DFT results

We ran r2SCAN+rVV10 on melt-quenched amorphous ITO (Sn:In = 63:37) (remark: a learned potential made the glass; this method failed its lab check; its conductivities tend to be low) and found that its 600 K thermal conductivity by the Allen-Feldman (AF) method is 0.929 W/m·K. When melt-quenched amorphous Hf18.4Zr16.3O56.8N8.5 is calculated with r2SCAN+rVV10 (remark: a learned potential made the glass; this method failed its lab check; its conductivities tend to be low), the 100 K thermal conductivity by the Allen-Feldman (AF) method is 0.432 W/m·K, the 150 K thermal conductivity by the Allen-Feldman (AF) method is 0.608 W/m·K, the 200 K thermal conductivity by the Allen-Feldman (AF) method is 0.739 W/m·K, the 250 K thermal conductivity by the Allen-Feldman (AF) method is 0.833 W/m·K, the 400 K thermal conductivity by the Allen-Feldman (AF) method is 0.983 W/m·K and the 500 K thermal conductivity by the Allen-Feldman (AF) method is 1.03 W/m·K. When melt-quenched amorphous Zr/Al-doped SiO2 (15 cation % Zr and 9 cation % Al) is calculated with r2SCAN+rVV10 (remark: a learned potential made the glass; the cells have voids; this method failed its lab check; its conductivities tend to be low), the 100 K thermal conductivity by the Allen-Feldman (AF) method is 0.406 W/m·K, the 150 K thermal conductivity by the Allen-Feldman (AF) method is 0.554 W/m·K, the 200 K thermal conductivity by the Allen-Feldman (AF) method is 0.655 W/m·K, the 250 K thermal conductivity by the Allen-Feldman (AF) method is 0.728 W/m·K, the 400 K thermal conductivity by the Allen-Feldman (AF) method is 0.861 W/m·K and the 500 K thermal conductivity by the Allen-Feldman (AF) method is 0.910 W/m·K. We ran r2SCAN+rVV10 on amorphous Ge33Ti27Si24Ta16 oxide (remark: a learned potential made the glass; this method failed its lab check; its conductivities tend to be low) and found that its 100 K thermal conductivity by the Allen-Feldman (AF) method is 0.361 W/m·K, its 150 K thermal conductivity by the Allen-Feldman (AF) method is 0.472 W/m·K, its 200 K thermal conductivity by the Allen-Feldman (AF) method is 0.546 W/m·K, its 250 K thermal conductivity by the Allen-Feldman (AF) method is 0.600 W/m·K, its 400 K thermal conductivity by the Allen-Feldman (AF) method is 0.697 W/m·K and its 500 K thermal conductivity by the Allen-Feldman (AF) method is 0.733 W/m·K. We ran r2SCAN+rVV10 on amorphous C72H28 at 2.044 g/cm³ (remark: a learned potential made the glass; this method failed its lab check; its conductivities tend to be low) and found that its 600 K thermal conductivity by the Allen-Feldman (AF) method is 1.89 W/m·K. We ran r2SCAN+rVV10 on amorphous Si76Zr24 oxide (remark: a learned potential made the glass; the cells have voids; this method failed its lab check; its conductivities tend to be low) and found that its 100 K thermal conductivity by the Allen-Feldman (AF) method is 0.396 W/m·K, its 150 K thermal conductivity by the Allen-Feldman (AF) method is 0.531 W/m·K, its 200 K thermal conductivity by the Allen-Feldman (AF) method is 0.624 W/m·K, its 250 K thermal conductivity by the Allen-Feldman (AF) method is 0.692 W/m·K, its 400 K thermal conductivity by the Allen-Feldman (AF) method is 0.817 W/m·K and its 500 K thermal conductivity by the Allen-Feldman (AF) method is 0.864 W/m·K. We ran r2SCAN+rVV10 on melt-quenched amorphous ZTO (Sn:Zn = 52:48) (remark: a learned potential made the glass; this method failed its lab check; its conductivities tend to be low) and found that its 600 K thermal conductivity by the Allen-Feldman (AF) method is 0.910 W/m·K. We ran r2SCAN+rVV10 on melt-quenched amorphous La23.6Hf16.4O43.1N16.8 (remark: a learned potential made the glass; this method failed its lab check; its conductivities tend to be low) and found that its 600 K thermal conductivity by the Allen-Feldman (AF) method is 0.823 W/m·K.